tetragonal BaTiO3 (space group P4mm) by DFT-PBEsol → unit cell volume (5 atoms) 64.06 Å³
YSc2Te3 (space group P-3m1) by MACE-MPA-0 (machine-learned potential) → unit cell volume (6 atoms) 161.3 Å³
Tl5Ga3 (space group C2/m) by PET-OMAD-S (machine-learned potential) (remark: doubtful: it relaxed to a cell whose proportions differ from the given one's by over 8%) → unit cell volume (Z = 2) 401.9 Å³
YPd8Pt4 (space group I4/mmm) by DFT (r2SCAN) → unit cell volume 428.7 Å³, number of formula units Z 2